Q: What does r²SCAN give for ZrMoSi2C4 (No. 156) (P3m1 order with 10% unlike pairs)?
A: The theoretical density is 4.878 g cm⁻³, the average nearest-neighbor distance is 1.944 Å, the lattice parameter a is 3.232 Å and the cell length c is 21.93 Å.

Task: estimate the r²SCAN result for Gd4B3C4 (No. 10).
Answer: theoretical density 7.43 g cm⁻³

Task: estimate the HSE result for CaZnBiH (P3m1).
Answer: theoretical density 6.249 g cm⁻³, average nearest-neighbor distance 2.164 Å, lattice parameter a 4.441 Å, cell length c 4.909 Å and average distance d_avg from Ca to the 3 nearest atoms 2.571 Å

Task: estimate the r2SCAN+rVV10 result for Te-As glass (17 at.% As, balance Te) (remark: a learned potential made the glass).
Answer: density (d) 5.570 g cm⁻³, Young's modulus 18.5 GPa, mean coordination number (MCN) 2.38, bond length (mean) 2.767 Å and ΔE_form 0.124 eV/atom

Q: What does r²SCAN give for VWCr2 (No. 67)?
A: The theoretical density is 10.03 g cm⁻³, the E_hull (compound itself excluded from the hull) is 31 meV/atom, the atomization energy per atom is 4.91 eV/atom and the DOS at EF is 0.46 per eV per atom.

Task: estimate the r²SCAN result for Cs2Ca2AsBi (No. 99).
Answer: theoretical density 4.211 g cm⁻³, average nearest-neighbor distance 3.342 Å, lattice parameter a 5.346 Å, cell length c 8.692 Å and average distance from the Bi site to its 4 nearest neighbors 3.210 Å

Q: What does r2SCAN+rVV10 give for TlSn2Br5 (No. 14)?
A: The theoretical density is 5.59 g cm⁻³, the E_hull (compound itself excluded from the hull) is 9 meV/atom and the atomization energy per atom is 2.96 eV/atom.

Task: estimate the r2SCAN+rVV10 result for Se-As-Sb glass (11 at.% As and 10 at.% Sb, balance Se).
Answer: density (d) 4.533 g cm⁻³ and bond length (mean) 2.459 Å

Task: estimate the r²SCAN result for SnMg3SeTe3 (No. 25).
Answer: theoretical density 3.912 g cm⁻³, average nearest-neighbor distance 2.728 Å, lattice parameter a 4.668 Å, b lattice parameter 9.026 Å, cell length c 6.583 Å and average distance from the Sn site to its 4 nearest neighbors 2.991 Å

Q: What does rev-vdW-DF2 give for SnCdSeTe (No. 11)?
A: The theoretical density is 6.292 g cm⁻³, the average nearest-neighbor distance is 2.830 Å, the lattice parameter a is 4.492 Å, the b lattice parameter is 4.459 Å, the cell length c is 11.53 Å and the β angle of the conventional unit cell is 90.11 degrees.

Task: estimate the r2SCAN+D4 result for Y4C3Br4 (No. 10).
Answer: theoretical density 4.67 g cm⁻³, E_hull (compound itself excluded from the hull) 52 meV/atom and DOS at EF 0.36 per eV per atom

Task: estimate the r²SCAN result for Sr3In (No. 176).
Answer: theoretical density 3.63 g cm⁻³, E_hull (compound itself excluded from the hull) 10 meV/atom, atomization energy per atom 2.28 eV/atom and DOS at EF 0.55 per eV per atom